{"formula": "rhombohedral Sc4SSe3Te2", "sg": "No. 160", "xc": "vdW-DF-cx", "theoretical minimum vertical band gap [eV]": 1.166}
{"formula": "tetragonal Ga2SiSe", "sg": "No. 122", "xc": "r2SCAN", "F_vib including zero-point energy at 50 K [meV per atom]": 36, "F_vib including zero-point energy at 100 K [meV per atom]": 33, "F_vib including zero-point energy at 200 K [meV per atom]": 15, "F_vib including zero-point energy at 298 K [meV per atom]": -14, "F_vib including zero-point energy at 600 K [meV per atom]": -142, "F_vib including zero-point energy at 1000 K [meV per atom]": -370}
{"formula": "LaPdCuAl2", "sg": "P4/nmm", "xc": "r2SCAN", "CIE L*": 79, "color coordinate a*": 0.00, "color parameter b*": 3, "C*ab": 3}
{"formula": "MgGaAl4", "sg": "Cmmm", "xc": "r2SCAN", "remark": "metallic, and in good metals electrons carry most of the heat", "Pugh ratio (K/G)": 2.23, "longitudinal sound velocity [km s⁻¹]": 5.97, "transverse elastic wave velocity vt [km s⁻¹]": 3.16, "mean sound speed [km s⁻¹]": 3.53, "Debye characteristic temperature [K]": 410, "minimum lattice thermal conductivity [W/(m K)]": 1.0}
{"formula": "BiFe2GaO6", "sg": "C2/c", "xc": "r²SCAN+U", "distance to the convex hull [meV per atom]": 119, "theoretical density [g/cm3]": 5.87, "ΔHf (incl. SOC) [eV per atom]": -1.577}
{"formula": "Ba3Ir2O9", "sg": "P-3m1", "xc": "r2SCAN", "remark": "without LO-TO splitting", "highest Γ-point phonon frequency [1/cm]": 765}
{"formula": "orthorhombic SrRh5P3", "sg": "No. 63", "xc": "r2SCAN", "principal component of the electric field gradient at the strontium site [×10²¹ V/m²]": 1.85, "EFG asymmetry (Sr)": 0.29, "Sr NQCC (absolute value) [MHz]": 13.7, "highest ν_NQR(Sr) [MHz]": 2.26}
{"formula": "orthorhombic Y3PSe2", "sg": "No. 71", "xc": "r2SCAN", "visible light transmittance of a 10 nm film [%]": 81, "spectral width of the hyperbolic regime [eV]": 0.00, "avg. Im ε_inter for λ from 800 to 2500 nm": 8.5}
{"formula": "monoclinic Ba3Au2Zn4", "sg": "No. 12", "xc": "r2SCAN", "real part of the relative permittivity at 633 nm": -9.5, "imaginary part of the dielectric constant at a wavelength of 633 nm": 11}
{"formula": "Cu2As", "sg": "P4/nmm", "xc": "r2SCAN", "max. phonon frequency [1/cm]": 238, "phonon band center [1/cm]": 133, "θD (from mean phonon frequency) [K]": 256, "width of the widest forbidden frequency range between phonon bands [1/cm]": 0, "ZPE [meV per atom]": 24.8, "constant-volume specific heat (Cv, 298 K) [kJ/(kg K)]": 0.356}
{"formula": "rhombohedral MgHgSe2", "sg": "No. 160", "case": "hole carriers", "xc": "HSE06+SOC", "Seebeck coefficient α for a doping density of 1e+18/cm³ at 300 K [uV/K]": 437, "Seebeck coefficient α for a doping density of 1e+19/cm³ at 300 K [uV/K]": 250, "Seebeck coefficient α for a doping density of 1e+20/cm³ at 300 K [uV/K]": 118, "Seebeck coefficient α for a doping density of 1e+21/cm³ at 300 K [uV/K]": 39}
{"formula": "trigonal SrAl2SnSi", "sg": "No. 156", "xc": "r2SCAN", "DOS(EF) (with SOC) [per eV per atom]": 0.16}
{"formula": "Li2TaO3", "sg": "C2/m", "case": "(010) surface, 8.8 Å film", "xc": "SevenNet-0 (machine-learned potential)", "specific surface energy [J/m^2]": 1.53}
{"formula": "Ni(PF6)2", "sg": "P-1", "xc": "r²SCAN+U+rVV10", "effective hole mass in the layer plane [m_0]": 12, "valence-band density-of-states effective mass [m_0]": 13, "300 K effective density of valence-band states NV [cm^-3]": 1.1e+21, "ΔE to next VB (same spin) [eV]": 0.09, "energy separation between the spin-up and spin-down valence-band maxima [eV]": 0.14}
{"formula": "hexagonal BaZnOTe", "sg": "No. 186", "case": "hole carriers", "xc": "r²SCAN+SOC", "Seebeck coefficient α for a doping density of 1e+18/cm³ at 900 K [uV/K]": 586, "Seebeck coefficient α for a doping density of 1e+19/cm³ at 900 K [uV/K]": 389, "Seebeck coefficient α for a doping density of 1e+20/cm³ at 900 K [uV/K]": 201, "Seebeck coefficient α for a doping density of 1e+21/cm³ at 900 K [uV/K]": 78}
{"formula": "cubic Na3AgBr4", "sg": "No. 221", "xc": "r²SCAN+rVV10 shifted to the HSE06 gap", "static refractive index n(0)": 1.84, "high-frequency relative permittivity": 3.38, "real refractive index (589 nm)": 1.89, "Abbe value": 25, "direct-transition absorption onset at α = 1 × 10⁴ cm⁻¹ [eV]": 4.10, "theoretical onset energy in excess of the band gap Eg [eV]": 1.42}